Compound, Symmetry, Theory, Result
monoclinic Na2CaPbCl8, "P2/m, No. 10", r2SCAN+rVV10, nearest neighbours (Pb–Cl) 2.53 Å; nearest neighbours (Ca–Cl) 2.61 Å; nearest neighbours (Na–Cl) 2.65 Å
triclinic C30H18N4O6, "P1, No. 1", r2SCAN+rVV10, nearest neighbours (C–H) 1.08 Å; nearest neighbours (O–N) 1.23 Å; nearest neighbours (C–N) 1.33 Å; nearest neighbours (C–O) 1.35 Å; nearest neighbours (C–C) 1.37 Å
monoclinic K3NaTc2O8, "C2/m, No. 12", r2SCAN meta-GGA, nearest neighbours (Tc–O) 1.75 Å; nearest neighbours (Na–O) 2.35 Å; nearest neighbours (K–O) 2.54 Å
orthorhombic MgAu2Al3, "Pmc21, No. 26", r2SCAN meta-GGA, nearest neighbours (Au–Al) 2.53 Å; nearest neighbours (Mg–Au) 2.81 Å
triclinic C19H18O3, "P-1, No. 2", r2SCAN+rVV10, nearest neighbours (C–H) 1.08 Å; nearest neighbours (C–O) 1.22 Å; nearest neighbours (C–C) 1.29 Å
NbP4S10Cl5, P-1, r2SCAN+rVV10, nearest neighbours (P–S) 1.91 Å; nearest neighbours (Nb–Cl) 2.26 Å
hexagonal AuIn6Ge2, "P-62m, No. 189", r2SCAN meta-GGA, nearest neighbours (In–Ge) 2.84 Å; nearest neighbours (Au–In) 2.90 Å
trigonal LaMg2Bi2, "P-3m1, No. 164", r2SCAN+rVV10, nearest neighbours (Mg–Bi) 2.89 Å; nearest neighbours (La–Bi) 3.37 Å
tetragonal Ta4NiP, "I422, No. 97", r2SCAN meta-GGA, nearest neighbours (Ni–P) 2.46 Å; nearest neighbours (Ta–Ni) 2.61 Å
hexagonal Ca3IrAl3Ge2, "P-62m, No. 189", r2SCAN meta-GGA, nearest neighbours (Ir–Al) 2.68 Å; nearest neighbours (Al–Ge) 2.76 Å; nearest neighbours (Ca–Ir) 2.93 Å
tetragonal Co4PdAl5, "P4/mmm, No. 123", r2SCAN meta-GGA, nearest neighbours (Co–Al) 2.44 Å; nearest neighbours (Pd–Al) 2.63 Å
Eu2SiO4, Pnma, r2SCAN meta-GGA, nearest neighbours (Si–O) 1.62 Å; nearest neighbours (Eu–O) 2.39 Å
monoclinic Mn3F8, "Cc, No. 9", r2SCAN+U+rVV10, nearest neighbours (Mn–F) 1.82 Å
hexagonal Sc4AuInC2, "P-6m2, No. 187", r2SCAN meta-GGA, nearest neighbours (Sc–C) 2.28 Å; nearest neighbours (Sc–Au) 2.92 Å; nearest neighbours (Sc–In) 3.21 Å
orthorhombic La11Pd4Ga9, "Cmmm, No. 65", r2SCAN meta-GGA, nearest neighbours (Ga–Ga) 2.84 Å; nearest neighbours (Pd–Ga) 2.85 Å; nearest neighbours (La–Pd) 2.95 Å; nearest neighbours (La–Ga) 3.26 Å
monoclinic Mg2PdSi2, "C2/m, No. 12", r2SCAN meta-GGA, nearest neighbours (Si–Si) 2.34 Å; nearest neighbours (Pd–Si) 2.41 Å; nearest neighbours (Mg–Si) 2.77 Å